First-principles data

Zn<sub>4</sub>Se<sub>3</sub>Te [Cm, no. 8] was studied in Stillinger-Weber (force field), where its minimum optical phonon frequency ω<sub>min</sub> at the Γ point (imaginary modes negative) equals 77.60 cm⁻¹.
hexagonal iron germanide ((10-10) in-plane biaxial strain of -1.5%) was studied in PBEsol, where its minimum optical phonon frequency ω<sub>min</sub> at the Γ point (imaginary modes negative) equals 124.4 cm⁻¹.
Zn2GeSiSbP3 [P1] (on the lattice of Zn2SnSiSbP3) was studied in PBEsol, where its minimum optical phonon frequency ω<sub>min</sub> at the Γ point (imaginary modes negative) equals 82.61 cm⁻¹.